Calculated properties

When Ca2Sr (#139) is calculated with DFT-r2SCAN, the interband ε2 (0.5 eV) is 37, the interband ε2 (0.75 eV) is 23, the interband ε2 (1 eV) is 17, the interband ε2 (1.25 eV) is 15, the interband ε2 (1.5 eV) is 9.4 and the interband ε2 (2 eV) is 3.6.

When IrS2 (#12) is calculated with DFT-r2SCAN, the interband ε2 (0.5 eV) is 14, the interband ε2 (0.75 eV) is 9.7, the interband ε2 (1 eV) is 12, the interband ε2 (1.25 eV) is 14, the interband ε2 (1.5 eV) is 13 and the interband ε2 (2 eV) is 8.7.